First-principles data

[r²SCAN] CrRu2Ir in P4/mmm: CIE 1976 lightness = 85, a* value = -1, CIELAB b* = 0.00, CIELAB chroma C* = 1
[r²SCAN] orthorhombic LiGaS2: frequency of the highest phonon mode = 443 1/cm, highest Γ-point LO phonon wavenumber = 443 1/cm, average phonon frequency ⟨ω⟩ = 256 1/cm, θD (from mean phonon frequency) = 491 K, largest gap in the phonon spectrum = 52 1/cm, zero-point energy correction = 47.6 meV/atom
[r²SCAN] HfPdPtIn in F-43m: wavelength of the reflectance dip = 540 nm, reflectivity at the dip = 31 %
[r²SCAN+rVV10] LuBiPo3 in R3m, temperature: 300: c-axis lattice thermal conductivity at 300 K from the Boltzmann transport equation with r2SCAN = 0.85 W m-1 K-1